Simulation summary

formula & symmetry & system & method & single-atom neon binding energy in the host [eV] & volume change on inserting one Ne atom [Å3] & net spin moment change of the simulation cell after inserting one neon atom [μB] \\
\hline
Sc5SbTe5 & C2/m & neon interstitial & r2SCAN+rVV10 & -0.56 & 10.6 & 0.00 \\